Calculated properties

We ran PBEsol on GdInSe2 [R-3m, #166] (remark: other calculations of this phase find no net moment) and found that its net moment per formula unit is 7.00 μB.
When KNiO2 [Pmmn, #59] is calculated with r²SCAN+U, the net moment per formula unit is 0.00 μB.
We ran r²SCAN+rVV10 on SrBi5O9 [P1, #1] and found that its net moment per formula unit is 0.00 μB.
We ran revPBE on MoReS3Se [P3m1, #156] and found that its net moment per formula unit is 0.00 μB.
When Zr2TiN4 [I-42d, #122] is calculated with r²SCANh, the net moment per formula unit is 0.00 μB.
We ran N12 on Co3PtNi2 [P3m1, #156] (remark: another spin order may be lower) and found that its net moment per formula unit is 6.29 μB.
When CsLa3Ni8Ge6As2 [P4/mmm] is calculated with r2SCAN, the net moment per formula unit is 0.00 μB.
When BaC2 [Cmmm, #65] is calculated with r2SCAN, the net moment per formula unit is 0.00 μB.
We ran r²SCAN+rVV10 on BeCl2 [P-4m2, #115] and found that its net moment per formula unit is 0.00 μB.
We ran r2SCAN on NiCu [Cm] and found that its net moment per formula unit is 0.00 μB.
When WCo5Pt6 [Cmmm] is calculated with r2SCAN, the net moment per formula unit is 10.73 μB.
When FeRu3CoNi2 [Amm2] is calculated with PBEsol (remark: doubtful; another spin order may be lower), the net moment per formula unit is 1.57 μB.